{"formula": "BiB4O9H3", "sg": "P-1", "xc": "r2SCAN shifted to the HSE06 gap+SOC", "onset of direct absorption at 1 per μm [eV]": 5.27, "calculated onset above band gap [eV]": 0.17, "onset of direct absorption at 10 per μm [eV]": 5.52, "direct absorption at 589 nm [per μm]": 0.00, "efficiency of an ideal solar cell 0.5 μm thick by direct absorption [%]": 0.0}
{"formula": "Sr4P2Se", "sg": "Fd-3m", "xc": "r2SCAN+rVV10", "bulk over shear modulus": 3.96, "longitudinal sound speed [km/s]": 3.83, "transverse sound speed [km/s]": 1.67, "mean sound speed [km/s]": 1.88, "Debye temperature [K]": 168, "minimum lattice thermal conductivity [W/(m K)]": 0.36}
{"formula": "Rh2UGe2", "sg": "I4/mmm", "case": "uniaxially strained by +0.8% along [100]", "experiment": "unstrained Rh2UGe2 (phase not stated): band gap = 0 eV (a metal, no gap)", "xc": "PBEsol", "calculated band gap [eV]": 0.0}
{"formula": "CaKRbH4", "sg": "I4mm", "xc": "SevenNet-l3i5 (machine-learned potential)", "formation energy [eV/atom]": -0.3}